First-principles data

r²SCAN shifted to the HSE06 gap gives BaAuScSe2S [Cmcm] a computed absorption edge offset above E$_g$ of 0.30 eV, a direct absorption onset at α = 10 μm⁻¹ of 2.95 eV, a direct absorption coefficient at 589 nm of 1.3 per μm and a photovoltaic efficiency limit of a 0.5 μm film from direct optical transitions of 17.6 %.